Calculated properties

With r2SCAN+rVV10 with HSE06 band edges, we obtain for Im-3 IrAs3(100) on I-4 Cu2ZnGeTe4(001) a CBO (IrAs3 relative to Cu2ZnGeTe4) of 0.96 eV. Calculations on ZnTe(110) (F-43m) with an AlSb(110) (F-43m) overlayer with r2SCAN+rVV10 with HSE06 band edges (remark: this method missed its lab check) yield a CBO (AlSb relative to ZnTe) of -0.01 eV.